DFT results

Q: What does r2SCAN give for ordered Ta0.5Nb0.5 (space group Fd-3m)?
A: The modulus of rigidity (G) is 49.4 GPa, the elastic modulus is 136 GPa, the Poisson's ratio ν is 0.38, the mass density is 12.6 g cm⁻³, the bulk modulus of elasticity is 189 GPa and the universal anisotropy factor AU is 0.04.

Q: What does r2SCAN give for CsMn2P2 (space group I4/mmm)?
A: The ΔEf is -0.68 eV/atom.

Q: What does r2SCAN+D4 give for BaGaAlTe4 (space group P4/nbm)?
A: The calculated smallest direct gap is 1.412 eV.

Q: What does r2SCAN+rVV10 give for Pt(111) [Fm-3m] grown on LaCu2(0001) [P6/mmm]?
A: The work per unit area to separate the interface into two free surfaces is 4.00 J/m2, the shortest interatomic distance across the interface is 2.64 angstrom and the contact potential Vc is 3.08 eV.

Q: What does r2SCAN give for MgCu4Al (space group F-43m)?
A: The mean atomic volume is 13.3 Å³ per atom.

Q: What does r2SCAN+U give for Ba2CaCuFe2F14 (space group C2/c)?
A: The stiffness coefficient c11 is 91.1 GPa, the stiffness coefficient c12 is 45.8 GPa, the stiffness coefficient c13 is 27.9 GPa, the stiffness coefficient c22 is 102 GPa, the stiffness coefficient c23 is 34.2 GPa and the stiffness coefficient c33 is 107 GPa.

Task: estimate the r2SCAN result for Sr3Pd3Zn (001) (space group Cmcm) (outermost layer a half layer of Zn, subsurface Pd).
Answer: Zn surface-atom displacement along the outward normal, referenced to the slab center -0.33 angstrom

Task: estimate the PET-MAD-S 1.6+D3(BJ) (machine-learned potential) result for MgSe (space group R3m).
Answer: lowest Γ-point phonon frequency excluding acoustic modes (imaginary reported as negative) 50.65 1/cm, κl,avg (300 K) 18.29 W/m·K, in-plane (⊥ c) lattice thermal conductivity at 300 K 18.72 W/m·K, lattice thermal conductivity κL along c at 300 K 17.44 W/m·K and orientation-averaged phonon thermal conductivity at 300 K for isotopically pure material 19.97 W/m·K

Task: estimate the r2SCAN result for ScPt3Ga2 (space group P63/mmc) (remark: metallic, and in good metals electrons carry most of the heat).
Answer: bulk-to-shear modulus ratio 2.63, vl 4.41 km/s, shear wave velocity 2.22 km/s, average sound velocity 2.49 km/s, characteristic Debye temperature Θ 294 K and theoretical minimum κL 0.77 W/m·K

Q: What does r2SCAN with HSE06's shift give for amorphous Sb46Ge20Se34 (remark: a learned potential made the glass)?
A: The n(1550 nm) is 4.726.

Q: What does r2SCAN give for orthorhombic ZnSiN2?
A: The electronic part of the relative permittivity at the r²SCAN level is 4.79.

Q: What does r2SCAN+U shifted to the HSE06 gap give for AgVF5 (space group C2/c)?
A: The calculated onset–gap separation (E_onset − E_gap) is 0.32 eV, the direct absorption onset at α = 10 μm⁻¹ is 3.14 eV, the coefficient of direct absorption for 589 nm light is 0.00 per μm and the ideal PCE at 0.5 μm absorber thickness (direct transitions only) is 7.9 %.